Simulation summary

Crystal; Symmetry; Case; Functional; Remark; Result
Ag2CdSiS4; Pmn21; (120) surface, ending in Ag over S, Cd (out of CdS), S (out of CdS) and S; r2SCAN; -; surface energy σ 0.3 J/m^2
triclinic ScIn2F6; P-1, #2; -; r2SCAN; -; "ε″ (interband, 0.5 eV) 0.00; ε″ (interband, 0.75 eV) 0.00; ε″ (interband, 1 eV) 0.00; ε″ (interband, 1.25 eV) 0.00; ε″ (interband, 1.5 eV) 0.00; ε″ (interband, 2 eV) 0.00"
tetragonal Ta2NiRuSn2; I-42d, #122; -; r2SCAN; -; "frequency of the most intense IR-active phonon 237 1/cm; absolute infrared intensity of the most intense band 1661 km/mol; total integrated IR intensity 3068 km/mol; highest longitudinal-optic (LO) polar mode frequency 277 1/cm"
orthorhombic Sr2ZnAs2; Ibam, #72; -; r2SCAN and r2SCAN+rVV10; -; highest longitudinal-optic (LO) polar mode frequency 219 1/cm
trigonal Sn4TiS4Se6; P3m1, #156; -; r2SCAN+D3(BJ); -; directionally averaged hole effective mass (harmonic mean) 1.337 m0
(001) monoclinic BaSn2O2(OH)2 surface; P2_1/m, #11; Sn-terminated, with Sn and H beneath; r2SCAN+rVV10; -; outward displacement of the outermost Sn atoms relative to the slab centre 0.08 Å
monoclinic Ge(SO3)2; P2_1/c, #14; As substituting for Ge (As_Ge); r2SCAN with HSE06 band edges; -; "(+/-) level relative to the valence band maximum 2.84 eV; (+/-) level's depth below the conduction band minimum 2.23 eV"
trigonal HgCdZnF6; P-31c, #163; -; HSE06; -; "theoretical smallest direct gap 4.06 eV; theoretical E_gap with SO coupling 3.90 eV; theoretical direct band gap with SOC 3.90 eV"
hexagonal calcium monophosphide (CaP); P-62m, #189; at a temperature of 300 K; r2SCAN; -; "phononic part of the thermal conductivity for heat flow along the crystallographic a axis 8.4 W/m·K; lattice thermal conductivity along the b axis 8.4 W/m·K; lattice thermal conductivity along the c axis 9.0 W/m·K"
cubic carbon (C); Fd-3m, #227; Ge–Sn defect pair (Ge_C–Sn_C); HSE06; Ge_C–Sn_C(+2) may not be converged; total spin moment for q = +2 0 μB
LuCr4Am3O12; Pm; -; r2SCAN+U; -; "m*_DOS (electrons) 8.1 m0; effective density of states for electrons at T = 300 K 5.7e+20 cm^-3; separation between the lowest conduction band and the next one of the same spin 0.04 eV; effective mass (holes) 9.0 m0; hole density-of-states effective mass 7.2 m0; Nv at 300 K 4.9e+20 cm^-3"
monoclinic CsRbMn2Br6; C2/c, #15; -; r2SCAN+U+rVV10; -; average on-site plus induced spin moment μs per Mn 5 μB
ScPtPd2; P4/mmm; -; PBEsol; -; "orientationally averaged ρλ figure of merit 10.73 10⁻¹⁶ Ω m²; resistivity–mean free path product in the basal plane 12.12 10⁻¹⁶ Ω m²; c-axis resistivity scaling figure of merit (ρ0λ) 8.728 10⁻¹⁶ Ω m²; Poisson's ratio (Hill) 0.306; isotropic aggregate VP 4.940 km s⁻¹; transverse acoustic velocity vT in polycrystalline form 2.611 km s⁻¹"
orthorhombic MoPtSi; Pnma, #62; -; r2SCAN; -; "minimum Pt–Si interatomic distance 2.36 Å; minimum Mo–Si interatomic distance 2.45 Å"
orthorhombic Sr4N2Cl5; Immm, #71; -; r2SCAN+rVV10; -; "average QTAIM charge of Sr 1.55 e; average QTAIM charge of N -1.03 e; average QTAIM charge of Cl -0.83 e"
orthorhombic NiC6N2H4Br2; Pmc2_1, #26; -; HSE06; -; theoretical Eg (1L) 2.14 eV
tetragonal KCu4Se3; P4/mmm, #123; -; PBEsol; -; volume per atom 19 Å³ per atom
monoclinic La8NiRuRh2; P2/m, #10; -; r2SCAN; -; "magnitude of the Ru quadrupole coupling constant 54.4 MHz; highest-frequency Ru NQR line 14.5 MHz; Vzz at the Rh nucleus -5.57 ×10²¹ V/m²; η of the EFG at Rh 0.79"
orthorhombic Bi2SiO5(100)/M'-type GdTaO4(001) stack; -; -; r2SCAN+rVV10 with HSE06 band edges; 4f levels left out; "valence band lineup (Bi2SiO5 measured from GdTaO4) 0.262 eV; conduction band lineup (Bi2SiO5 measured from GdTaO4) -1.60 eV"
tetragonal Sr5Au3; I4/mcm, #140; -; r2SCAN; -; "L* value 87; a* coordinate in CIELAB color space -2; b* 3; chroma (C*ab) 3"
cubic PbP; Fm-3m, #225; -; G0W0 from r2SCAN; -; "hot-electron lifetime at 2 eV (G0W0) 15.1 fs; G0W0 electron inelastic mean free path at 2 eV 11.5 nm; G0W0 electron inelastic mean free path at 5 eV 2.6 nm; hot-hole lifetime at 2 eV (G0W0) 4.1 fs; inelastic mean free path (IMFP) of 2 eV holes from G₀W₀ 4.3 nm"
rhombohedral KLi2SbCl6; R-3, #148; -; r2SCAN+rVV10; -; electron effective mass m* 1.40 m0
(102) tetragonal SrHfPt surface; P4/nmm, #129; Pt-terminated, with Sr and Hf beneath; r2SCAN; -; outward displacement of the outermost Pt atoms relative to the slab centre -0.29 Å
monoclinic Nb2Pt2S6TeSe; Cm, #8; -; LDA; -; theoretical energy gap 0.0 eV